| Compound | Symmetry | System | Functional | Electronic heat capacity coefficient γ [mJ/(mol K²)] |
|---|---|---|---|---|
| Ru2ZnAl3 | P4/mmm | (101) surface, 5.8 Å film | PBEsol+DMFT | 8.508 |
| HfNi2As2 | P-3m1 | (11-20) surface, 3.9 Å film | PBEsol+DMFT | 18.440 |
| LiSc<sub>4</sub>Co<sub>2</sub> | R-3m | - | PBEsol+DMFT | 16.758 |
| NbMoIr<sub>3</sub>Co<sub>3</sub> | Amm2 | - | PBEsol+DMFT | 26.104 |
| NiAu2Sn4 | C2/m | (001) surface, 5.8 Å film | PBEsol+DMFT | 11.095 |
| Au3Ni2In | P-6m2 | - | PBEsol+DMFT | 16.668 |
| TaPd<sub>2</sub>Al | P4/mmm | - | PBEsol+DMFT | 4.916 |
| Y<sub>3</sub>CoTe | P2<sub>1</sub>/m | +3% shear strain between [010] and [100] | PBEsol+DMFT | 7.280 |